Computed values

| compound | space group | theory | remark | result |
|---|---|---|---|---|
| TaTiVZrS8 | No. 10 | rev-vdW-DF2 | - | cell volume V 233.9 Å³; number of atoms in the cell 12 |
| Ta2NbC2Si | No. 107 | DFT-HSE06 | - | cell volume V 167.3 Å³; number of formula units Z 2 |
| Ba4Nb2WO12 | No. 160 | DFT-r2SCAN | - | cell volume V (hexagonal axes) 815.7 Å³; number of formula units Z 3; volume per atom 14.31 Å³ |
| TiTaNbC3 | No. 99 | AM05 | - | cell volume V 128.2 Å³; number of formula units Z 2 |
| AgF4 | No. 14 | DFT-PBE | - | cell volume V 166.5 Å³; number of atoms in the cell 10 |
| Ba2SrSnO | No. 123 | MACE-MPA-0 (machine-learned potential) | - | cell volume V (Z = 1) 157.8 Å³; volume per atom 31.56 Å³ |
| K4ThO4 | C2/m | DFT-r2SCAN | - | cell volume V (18 atoms) 375.4 Å³ |
| Fe2GaV | No. 225 | DFT-r2SCAN | - | cell volume V 181.6 Å³; number of atoms in the cell 16; volume per atom 11.35 Å³ |
| GeSnS3Te | No. 156 | rVV10 | - | cell volume V 143.1 Å³; number of atoms in the cell 6 |
| Fe8Ni2In3Ga | No. 6 | DFT-PBEsol | - | cell volume V 181.3 Å³; number of formula units Z 1 |
| LiMo3AsS5 | No. 36 | DFT-r2SCAN | - | cell volume V 739.2 Å³; number of atoms in the cell 40 |
| CaV5O7 | No. 11 | r2SCAN+U | - | cell volume V (26 atoms) 270.4 Å³ |
| AlIn3Ga2As2P4 | No. 5 | DFT-HSE06 | - | cell volume V (Z = 2) 570.3 Å³; volume per atom 23.76 Å³ |
| Cu2HgSiSe4 | No. 121 | r2SCAN+rVV10 | - | cell volume V (Z = 2) 355.0 Å³ |
| Tl2Ge2Te3 | No. 15 | r2SCAN+rVV10 | - | cell volume V 890.4 Å³; number of atoms in the cell 28; volume per atom 31.80 Å³ |
| NbAs | Fm-3m | revPBE | - | cell volume V 148.2 Å³; number of formula units Z 4 |
| YCo2Sn | No. 225 | DFT-HSE06 | doubtful | cell volume V (16 atoms) 292.4 Å³; volume per atom 18.27 Å³ |
| AgCuIn2 | P4mm | DFT (LDA) | - | cell volume V (4 atoms) 74.43 Å³; volume per atom 18.61 Å³ |
| SnSiGe2 | No. 3 | DFT-PBE | - | cell volume V 84.09 Å³; number of formula units Z 1; volume per atom 21.02 Å³ |
| Cs2ClBr | No. 99 | PET-OMAD-S (machine-learned potential) | - | cell volume V 429.3 Å³; number of formula units Z 3 |
| wurtzite AlSb | P63mc | MACE-MPA-0 (machine-learned potential) | - | cell volume V (Z = 2) 119.8 Å³ |
| InTlSe2 | No. 160 | DFT-PBEsol | - | cell volume V (hexagonal axes, Z = 3) 310.1 Å³ |
| Pd6In2B | I4/mmm | DFT-r2SCAN | - | cell volume V (18 atoms) 275.9 Å³ |
| Zn4La | No. 139 | PET-MAD-S 1.6 (machine-learned potential) | - | cell volume V (Z = 2) 188.5 Å³ |
| ScW2B4 | No. 71 | r2SCAN+rVV10+SOC | - | cell volume V (14 atoms) 139.0 Å³; volume per atom 9.931 Å³ |
| Ca6MgPd2 | No. 71 | DFT-r2SCAN | - | cell volume V (Z = 4) 1103 Å³; volume per atom 30.63 Å³ |
| CoMg4 | No. 221 | LAK | - | cell volume V 110.3 Å³; number of formula units Z 1 |
| AuF2 | No. 64 | r2SCAN+D3(BJ) | - | cell volume V (12 atoms) 182.2 Å³ |
| Bi3SbTe2 | C2/c | r2SCAN+rVV10 | - | cell volume V 782.4 Å³; number of formula units Z 4 |
| KPuSnTe3 | P21/m | r2SCAN+rVV10 | - | cell volume V (Z = 2) 450.1 Å³ |
| ordered Ta0.5Nb0.5As | No. 25 | optB88-vdW | - | cell volume V (8 atoms) 143.8 Å³ |
| Li3TeS3F | No. 160 | DFT-r2SCAN | - | cell volume V (hexagonal axes, 24 atoms) 490.1 Å³; volume per atom 20.42 Å³ |